First-principles data

According to hybrid DFT (HSE06), B2 Mo1 W2 (P4/mbm) has a unit-cell volume (Z = 2) of 113.1 Å³.

According to DFT (r2SCAN), Ba3 P4 Sb2 (P21) has a unit-cell volume of 556.0 Å³ and a number of atoms in the cell of 18.

At the r2SCAN+rVV10 level, Pb7 Sn1 Te8 (Fm-3m) shows a unit-cell volume of 2168 Å³ and a number of atoms in the cell of 64.

According to r2SCAN+SOC, magnesium hexafluorostannate (MgSnF6) (R-3) has a unit-cell volume (hexagonal axes) of 272.5 Å³, a number of atoms in the cell of 24 and a volume per atom of 11.36 Å³.

At the DFT (r2SCAN) level, Cu1 Hg4 (I4/mmm) shows a unit-cell volume (Z = 2) of 217.4 Å³.

At the r2SCAN+rVV10 level, Ag4 Ni1 Te4 (P21/m) shows a unit-cell volume (Z = 8) of 1613 Å³ and a volume per atom of 22.40 Å³.

At the TM level, Be2 O1 Te1 (Cmmm) shows a unit-cell volume (16 atoms) of 225.1 Å³.

At the DFT (r2SCAN) level, B2 Os1 Ru1 (Imm2) shows a unit-cell volume of 244.8 Å³ and a number of formula units Z of 6.